| compound | space group | theory | remark | result |
|---|---|---|---|---|
| LaAgZn2 | Pnma | r2SCAN meta-GGA | - | conventional cell volume (Z = 4) 333.4 Å³ |
| La3FeRu2Co6 | C2/m | r²SCAN+rVV10 | - | conventional cell volume (Z = 2) 445.8 Å³; volume per atom 18.57 Å³ |
| B25C6N25 | Pm | rev-vdW-DF2 | - | conventional cell volume 498.4 Å³; number of atoms in the cell 56 |
| CsLiPtF6 | P312 | PET-OMAD-S (machine-learned potential) | - | conventional cell volume (9 atoms) 159.7 Å³; volume per atom 17.74 Å³ |
| In4Al3P4As3 | R3m | r2SCAN meta-GGA | - | conventional cell volume (hexagonal axes, Z = 3) 1027 Å³; volume per atom 24.45 Å³ |
| Cu2AlN2I | I-4m2 | DFT (PBEsol) | - | conventional cell volume 156.6 Å³; number of atoms in the cell 12; volume per atom 13.05 Å³ |
| LaCu2O4 | I4_1/a | r²SCAN+U | - | conventional cell volume 338.0 Å³; number of formula units Z 4 |
| double perovskite MgLa2TiO6 | - | SevenNet-0 (machine-learned potential) | - | conventional cell volume (Z = 2) 250.3 Å³ |
| rock-salt ZrS | Fm-3m | r2SCAN meta-GGA | - | conventional cell volume (Z = 4) 142.6 Å³; volume per atom 17.82 Å³ |
| Zr3Ru | Immm | r2SCAN meta-GGA | - | conventional cell volume (8 atoms) 160.8 Å³ |
| SrCa6Pb | P4/mmm | DFT (PBEsol) | - | conventional cell volume 297.3 Å³; number of atoms in the cell 8 |
| face-centered cubic strontium | - | r2SCAN meta-GGA | - | conventional cell volume 227.3 Å³; number of atoms in the cell 4 |
| Hf2TiCN2 | I4/mmm | DFT (PBE) | - | conventional cell volume 134.7 Å³; number of formula units Z 2 |
| Zr3Ga2N | P4_132 | r2SCAN meta-GGA | - | conventional cell volume (Z = 4) 393.8 Å³ |
| Zr3STe5 | P3m1 | r²SCAN+rVV10 | - | conventional cell volume (9 atoms) 266.2 Å³; volume per atom 29.57 Å³ |
| BaZn2O3 | Immm | r2SCAN meta-GGA | - | conventional cell volume (12 atoms) 159.4 Å³; volume per atom 13.28 Å³ |
| NaC4PO3 | Aem2 | r²SCAN+rVV10 | - | conventional cell volume 427.0 Å³; number of formula units Z 4; volume per atom 11.86 Å³ |
| La3BiO7 | Cmcm | r²SCANh | - | conventional cell volume 698.7 Å³; number of atoms in the cell 44 |
| SrRu3Ga2 | P6/mmm | r2SCAN meta-GGA | doubtful | conventional cell volume (Z = 1) 106.7 Å³ |
| HgZnGaSb2 | P2/m | MACE-MPA-0 (machine-learned potential) | - | conventional cell volume (Z = 1) 136.5 Å³ |
| Li2Be2PAs | P4mm | PET-OMAD-S (machine-learned potential) | - | conventional cell volume (6 atoms) 80.49 Å³; volume per atom 13.42 Å³ |
| Mo4Si2CN | P-3m1 | r²SCAN+SOC | - | conventional cell volume 100.6 Å³; number of atoms in the cell 8 |
| Cd2ZnSe3 | Cm | Stillinger-Weber (force field) | - | conventional cell volume (12 atoms) 310.7 Å³ |
| NbMo4CuAl2 | Pm | r2SCAN meta-GGA | - | conventional cell volume (8 atoms) 122.1 Å³ |
| Mg2GeCoO4 | R3m | DFT (PBE) | - | conventional cell volume (hexagonal axes, Z = 3) 252.2 Å³ |
| TiSn3O8 | C222 | PET-OMat-S (machine-learned potential) | - | conventional cell volume (24 atoms) 327.4 Å³; volume per atom 13.64 Å³ |
| MnPtO3 | R3c | PET-OMat-S (machine-learned potential) | - | conventional cell volume (hexagonal axes) 345.3 Å³; number of atoms in the cell 30 |
| La4ScAlLu2O12 | Cm | DFT (PBE) | - | conventional cell volume 574.1 Å³; number of atoms in the cell 40 |
| Ga5P4As | Imm2 | PET-OMat-S+D3(BJ) (machine-learned potential) | - | conventional cell volume 413.7 Å³; number of formula units Z 2 |
| cubic CaZrO3 | Pm-3m | DFT (PBE) | - | conventional cell volume 70.76 Å³; number of atoms in the cell 5 |
| full-Heusler Ni2VSn | - | r²SCAN+rVV10 | - | conventional cell volume 215.7 Å³; number of atoms in the cell 16; volume per atom 13.48 Å³ |
| Ti5NbC2 | Pm | PET-MAD-S 1.6 (machine-learned potential) | - | conventional cell volume 116.7 Å³; number of formula units Z 1 |